Calculated properties

We ran r²SCAN on monoclinic AlB12C2 (Cm, No. 8) and found that its VB1–VB2 splitting in the spin channel of the VBM is 0.83 eV. We ran r2SCAN+U on K4Fe3F12 (C2/m) and found that its VB1–VB2 splitting in the spin channel of the VBM is 2.47 eV and its energy separation between the spin-up and spin-down valence-band maxima is 2.07 eV. We ran r²SCAN on RbRhTeO6 (P312) and found that its VB1–VB2 splitting in the spin channel of the VBM is 0.33 eV. We ran r2SCAN+U on monoclinic ZnCr2O6 (C2/m, No. 12) and found that its VB1–VB2 splitting in the spin channel of the VBM is 0.25 eV. We ran r²SCAN on rhombohedral Na6NpO6 (R-3, No. 148) and found that its VB1–VB2 splitting in the spin channel of the VBM is 0.90 eV and its energy separation between the spin-up and spin-down valence-band maxima is 0.80 eV. We ran r2SCAN+rVV10 on orthorhombic C10H10Cl5FeN2 (Ama2, No. 40) and found that its VB1–VB2 splitting in the spin channel of the VBM is 0.23 eV. When rhombohedral SrMn2(PO4)2 (R-3, No. 148) is calculated with r2SCAN+U, the VB1–VB2 splitting in the spin channel of the VBM is 0.12 eV. We ran r²SCAN on monoclinic Li5NpSe5 (C2/m, No. 12) and found that its VB1–VB2 splitting in the spin channel of the VBM is 0.02 eV. We ran r2SCAN+U on stibivanite (VSb2O5) (C2/c, No. 15) and found that its VB1–VB2 splitting in the spin channel of the VBM is 0.00 eV. We ran r2SCAN+rVV10 on orthorhombic KLaMnTe3 (Cmcm, No. 63) and found that its VB1–VB2 splitting in the spin channel of the VBM is 0.00 eV. When monoclinic NbV3O8 (Cm, No. 8) is calculated with r2SCAN+U, the VB1–VB2 splitting in the spin channel of the VBM is 0.09 eV. When CsRa2Co2F9 (R3m) is calculated with r2SCAN+U, the VB1–VB2 splitting in the spin channel of the VBM is 0.00 eV and the energy separation between the spin-up and spin-down valence-band maxima is 0.02 eV.